Computed values

Q: What does r2SCAN+rVV10 give for francium sodium lutetium iodide (Fr2NaLuI6) (space group Fm-3m)?
A: The mean Bader effective charge QB of Fr is 0.86 e, the mean Bader effective charge QB of Na is 0.86 e, the mean Bader effective charge QB of Lu is 1.93 e and the mean Bader effective charge QB of I is -0.75 e.

Q: What does r2SCAN+U give for lead chromium oxide (PbCrO3) (space group Pm-3m)?
A: The mean Bader effective charge QB of Pb is 1.50 e, the mean Bader effective charge QB of Cr is 2.04 e and the mean Bader effective charge QB of O is -1.18 e.

Task: estimate the r²SCAN result for ScCu8Au3 (space group P3m1).
Answer: mean Bader effective charge QB of Sc 1.66 e, mean Bader effective charge QB of Cu -0.02 e and mean Bader effective charge QB of Au -0.49 e

Task: estimate the r2SCAN+rVV10 result for cesium radium niobium sulfide (CsRaNbS4) (space group P21/m).
Answer: mean Bader effective charge QB of Cs 0.84 e, mean Bader effective charge QB of Ra 1.54 e, mean Bader effective charge QB of Nb 1.89 e and mean Bader effective charge QB of S -1.07 e